First-principles data

1. tetragonal Mn3Co4Ga in No. 123: DFT (PBEsol) volume of the conventional unit cell 88.94 Å³, number of atoms in the cell 8
2. tetragonal Zr2AuZn in No. 123: PET-OMat-S (machine-learned potential) volume of the conventional unit cell 76.72 Å³, number of atoms in the cell 4
3. tetragonal Ti2PtAu in No. 123: DFT (PBE) volume of the conventional unit cell 65.04 Å³, number of formula units Z 1, volume per atom 16.26 Å³
4. orthorhombic TiMoNiAl5 in No. 25: PET-OMat-S (machine-learned potential) volume of the conventional unit cell (Z = 1) 118.4 Å³, volume per atom 14.80 Å³
5. CoAgAl6 in R3m: SevenNet-0 (machine-learned potential) volume of the conventional unit cell (hexagonal axes, Z = 3) 380.3 Å³
6. orthorhombic SrY2S4 in No. 62: DFT (r2SCAN) volume of the conventional unit cell 689.6 Å³, number of formula units Z 4, volume per atom 24.63 Å³
7. monoclinic Mg3Ti9O20 in No. 8: DFT (r2SCAN) volume of the conventional unit cell 730.2 Å³, number of formula units Z 2
8. triclinic CaCrBr5Cl in No. 1: r2SCAN+rVV10 volume of the conventional unit cell (8 atoms) 221.2 Å³, volume per atom 27.65 Å³